Calculated properties

Within HSE06, Zr2Al3Ni (R-3m) is found to have a conventional cell volume (hexagonal axes, 18 atoms) of 297.4 Å³.

GaGeP (P3m1) was studied in optPBE-vdW, where its cell volume V equals 132.6 Å³ and its number of atoms in the cell equals 6.

K2OsMoO6 (P4/mmm) was studied in PET-OMat-S (machine-learned potential), where its cell volume V equals 122.8 Å³ and its number of atoms in the cell equals 10.

KNbO2 (R3m) was studied in r²SCAN, where its unit cell volume (hexagonal axes, Z = 3) equals 152.3 Å³.

Within LDA, Cs3AuO (Pm-3m) is found to have a conventional cell volume (Z = 1) of 174.5 Å³ and a volume per atom of 34.90 Å³.

Cu2ZrSn (Fm-3m) was studied in r²SCAN, where its cell volume equals 262.9 Å³ and its number of atoms in the cell equals 16.

MgHg4STe4 (I-4m2) was studied in N12, where its unit cell volume equals 657.2 Å³ and its number of formula units Z equals 2.

cubic perovskite BaNbO3 (Pm-3m) was studied in TM, where its conventional cell volume (5 atoms) equals 68.89 Å³.

Within GAM, Pb7Si3C4 (R3m) is found to have a cell volume (hexagonal axes, 42 atoms) of 1013 Å³.

Tl3Er3ZrSe8 (R-3m) was studied in r2SCAN+rVV10, where its unit-cell volume (hexagonal axes, Z = 3) equals 1302 Å³.

Within MS0, Hf6VMoSi4 (C2/m) is found to have a cell volume (24 atoms) of 409.6 Å³.

Within r2SCAN+rVV10, Zr3TiO8 (I-42m) is found to have a unit cell volume of 264.3 Å³ and a number of formula units Z of 2.

MgCd2S2Se (I-4m2) was studied in PBEsol, where its volume of the unit cell equals 300.8 Å³, its number of atoms in the cell equals 12 and its volume per atom equals 25.07 Å³.

Within r2SCAN+U, K3Ni2O5 (P-1) is found to have a volume of the conventional unit cell of 323.0 Å³ and a number of atoms in the cell of 20.

WMo4Fe (P4/mmm) was studied in r²SCAN, where its volume of the unit cell (Z = 1) equals 90.60 Å³.

SrPdTe (P213) was studied in r²SCAN, where its unit cell volume (Z = 4) equals 335.3 Å³.

Within rev-vdW-DF2, BiCuOS (P4/nmm) is found to have a unit cell volume (8 atoms) of 129.0 Å³.

AuCl (Ibam) was studied in r2SCAN+rVV10, where its cell volume (Z = 8) equals 390.1 Å³.

Within r²SCAN, ZrTaV2Ge2 (P4mm) is found to have a unit-cell volume (6 atoms) of 95.65 Å³.

Ga2InPAs2 (I-4m2) was studied in PBEsol, where its conventional cell volume equals 281.9 Å³, its number of formula units Z equals 2 and its volume per atom equals 23.49 Å³.

Within PBEsol, ordered InTe0.5S0.5 (Pmn21) is found to have a unit cell volume of 218.8 Å³ and a number of atoms in the cell of 8.

kesterite-type Cu2ZnGeS4 was studied in r2SCANh, where its cell volume V equals 296.5 Å³ and its number of formula units Z equals 2.

Within r²SCAN, SrCa2Ag2Ge2 (R-3m) is found to have a cell volume (hexagonal axes) of 533.0 Å³ and a number of formula units Z of 3.

Sr2PdHg (Fm-3m) was studied in r2SCAN+rVV10, where its conventional cell volume equals 441.3 Å³ and its number of formula units Z equals 4.